First-principles data

Zr4CoN2 (Cmcm) by r²SCAN → minimum Zr–N interatomic distance 2.27 Å, minimum Zr–Co interatomic distance 2.55 Å